Simulation summary

| Formula | Symmetry | Method | Result |
|---|---|---|---|
| Ir2HgGa | Fm-3m | HSE | unit-cell volume (16 atoms) 248.9 Å³ |
| BiCuSeO | P4/nmm, #129 | GGA-PBEsol | cell volume (8 atoms) 134.9 Å³ |
| MgZn₃S₄ | Amm2, #38 | GGA-PBE | unit cell volume (16 atoms) 334.9 Å³; volume per atom 20.93 Å³ |
| CeAg₃Cl₈ | R-3m, #166 | r2SCAN+rVV10 | unit-cell volume (hexagonal axes) 908.3 Å³; number of atoms in the cell 36 |